{"compound": "Ba₇Ti(BO₃)₆", "space_group": "R-3, #148", "method": "r2SCAN meta-GGA", "volume of the unit cell (hexagonal axes, 96 atoms) [Å³]": 1414}
{"compound": "LiCuMn₃Te₄", "space_group": "Pna2₁, #33", "method": "r2SCAN meta-GGA", "volume of the unit cell [Å³]": 846.7, "number of atoms in the cell": 36}
{"compound": "In2SeS", "space_group": "R3m", "method": "PET-MAD-S 1.6+D3(BJ) (machine-learned potential)", "volume of the unit cell (hexagonal axes) [Å³]": 333.2, "number of formula units Z": 3}
{"compound": "alpha-tin(II) sulfide", "space_group": "Pnma, #62", "method": "MS1", "remark": "doubtful: the cell may not be fully relaxed", "volume of the unit cell [Å³]": 201.7, "number of formula units Z": 4}
{"compound": "Sr₂LaPaBi₄", "space_group": "P2/m, #10", "method": "r2SCAN+rVV10", "volume of the unit cell [Å³]": 289.4, "number of atoms in the cell": 8}
{"compound": "Zr₄Cr", "space_group": "R-3m, #166", "method": "r2SCAN+rVV10", "volume of the unit cell (hexagonal axes, Z = 3) [Å³]": 305.3}
{"compound": "Fe₃SnGe", "space_group": "R-3m, #166", "method": "r2SCAN meta-GGA", "volume of the unit cell (hexagonal axes, Z = 6) [Å³]": 458.7, "volume per atom [Å³]": 15.29}
{"compound": "wollastonite (calcium metasilicate)", "space_group": "P-1, #2", "method": "r2SCAN meta-GGA", "volume of the unit cell (30 atoms) [Å³]": 397.2}
{"compound": "scandium aluminate", "space_group": "I4/mcm, #140", "method": "MACE-MPA-0 (machine-learned potential)", "volume of the unit cell (20 atoms) [Å³]": 191.4}
{"compound": "Zn(NO₂)F₃", "space_group": "P6₃/m, #176", "method": "HSE06+D3", "volume of the unit cell [Å³]": 183.1, "number of formula units Z": 2}
{"compound": "manganese dihydride", "space_group": "I4/mmm, #139", "method": "SevenNet-l3i5 (machine-learned potential)", "remark": "not the ground state", "volume of the unit cell [Å³]": 38.94, "number of atoms in the cell": 6, "volume per atom [Å³]": 6.490}
{"compound": "Ba₂Ag₂NpS₅", "space_group": "C2/m, #12", "method": "r2SCAN+rVV10", "volume of the unit cell (Z = 2) [Å³]": 501.0}
{"compound": "LiBa₄Mo₂N₇", "space_group": "P2/c, #13", "method": "r2SCAN meta-GGA", "volume of the unit cell [Å³]": 1029, "number of formula units Z": 4, "volume per atom [Å³]": 18.38}
{"compound": "NaPd₂Te₃", "space_group": "R-3m, #166", "method": "r2SCAN meta-GGA", "volume of the unit cell (hexagonal axes, 36 atoms) [Å³]": 1007}
{"compound": "AlB2-type niobium diboride", "method": "rev-vdW-DF2", "volume of the unit cell (3 atoms) [Å³]": 27.72}
{"compound": "tantalum disilicide", "space_group": "Cmcm, #63", "method": "DFT-LDA", "volume of the unit cell (12 atoms) [Å³]": 175.0}